Calculated properties

AlIn₃P₂As₂ in P3m1, no. 156 by HSE06 -> V/N 25.6 Å3/atom
Sn₅CaTe₆ in C2/m, no. 12 by r²SCAN+SOC (remark: The undoped crystal's own electrons and holes change the coefficient by 10 μV/K or more up to 10¹⁸ per cm³ at 600 K and up to 10¹⁹ at 900 K, and the second set's often at heavier doping and lower temperature too. Those values hang on the gap, and on giving electrons and holes the same relaxation time. r2SCAN usually makes a gap too narrow. HSE06 gives these bands a gap of 0.51 eV) -> intrinsic Seebeck coefficient at 300 K with DOS scattering 234 uV/K, intrinsic Seebeck coefficient at 600 K with DOS scattering 165 uV/K, intrinsic Seebeck coefficient at 900 K with DOS scattering 113 uV/K
Cs2Cu2PdBr6 in C2/m by r²SCAN+rVV10 shifted to the HSE06 gap -> calculated absorption onset energy minus bandgap 0.18 eV, direct absorption onset at α = 10 μm⁻¹ 1.98 eV, ideal solar conversion efficiency of a 0.5 micron thick PV cell without phonon-assisted absorption 23.1 %
Ba6RhAg in R-3 by r²SCAN -> saturation magnetization 0.016 T, Fermi-level spin polarization -20 %
P-1 HfZrO4(101) [baddeleyite (-101)] on P21/m TiS3(001) by r²SCAN+rVV10 -> work of separation 0.534 J/m^2, closest atomic contact across the interface 2.88 angstrom, interfacial dipole 0.778 eV
C26H30I6N4S2 in P-1 by r²SCAN+rVV10 -> E_hull 181 meV/atom, atomisation energy per atom 4.54 eV per atom, density ρ 2.45 g/cm^3, formation energy with SOC -0.062 eV per atom
CoRhNbO6 in P42nm by r²SCAN+U -> plasma energy ħω_p 0.28 eV, vF,rms 0.91 ×10⁵ m/s, product of resistivity and mean free path 645 ×10⁻¹⁶ Ω m², lowest plasma frequency ωp 0.23 eV, Drude plasma energy (maximum over directions) 0.30 eV, figure of merit ρλ along the optimal transport axis 592 ×10⁻¹⁶ Ω m²
BaSrZn2F8 in I-4 by r²SCAN -> rms displacement of F along c at 298 K 0.148 angstrom, root mean square atomic displacement (F, ⊥ c, 298 K) 0.158 angstrom
AmLuRa₂O₆ in Fm3̄m, no. 225 by r²SCAN shifted to the HSE06 gap -> direct absorption onset at α = 10 μm⁻¹ 3.32 eV, coefficient of direct absorption for 589 nm light 0.00 per μm, ideal solar conversion efficiency of a 0.5 micron thick PV cell without phonon-assisted absorption 2.0 %
Zr2Ni2Zn3 in C2/m by r²SCAN -> energy width ΔE of the hyperbolic window 0.00 eV, absorptive part ε2 of the interband dielectric function averaged from 800 to 2500 nm 47
Al₂La₃Ge₄ in C2/m, no. 12 by r²SCAN -> reflectivity (450 nm) 42 %, reflectivity (550 nm) 49 %, reflectivity (633 nm) 59 %, reflectivity (650 nm) 60 %
As₂TeSe₂ in C2/m, no. 12, at 300 K by r²SCAN+rVV10 -> lattice heat conductivity 1.4 W/m·K, isotope-pure lattice thermal conductivity (LTC) 1.4 W/m·K, lattice thermal conductivity κL for 100 nm grains 1.2 W/m·K, thermal diffusivity due to phonons 0.91 mm²/s, volumetric heat capacity at constant volume 1.53 MJ/(m³ K), heat-capacity-weighted anharmonic linewidth-to-frequency ratio in percent 5.0